Calculations on Mg5O4(OH)2 (P-3m1) with r2SCAN+rVV10 shifted to the HSE06 gap yield a real part of the refractive index at 589 nm with the electric field perpendicular to c of 1.65 and a refractive index n<sub>c</sub> at 589 nm of 1.67.

With r2SCAN+rVV10 shifted to the HSE06 gap, we obtain for C<sub>18</sub>H<sub>13</sub>Br<sub>2</sub>Cl (C2) an index of refraction at 17° to the a-axis for a wavelength of 589 nm of 1.85, a refractive index along the b axis at 589 nm of 1.97 and a refractive index at 589 nm at 39° to the c axis of 1.99.

Calculations on Tl2PO3 (Pbca) with r2SCAN shifted to the HSE06 gap yield a n<sub>a</sub>(589 nm) of 2.24, a refractive index along the b axis at 589 nm of 2.22 and a refractive index n<sub>c</sub> at 589 nm of 2.17.

Calculations on ilmenite-type MgGeO<sub>3</sub> (R-3) with r2SCAN shifted to the HSE06 gap yield a real part of the refractive index at 589 nm with the electric field perpendicular to c of 1.83 and a refractive index n<sub>c</sub> at 589 nm of 1.79. Measurements on MgGeO3 (phase not stated) find a refractive index of 1.741 (at 589 nm, least principal value) and a refractive index of 1.755 (at 589 nm, middle principal value).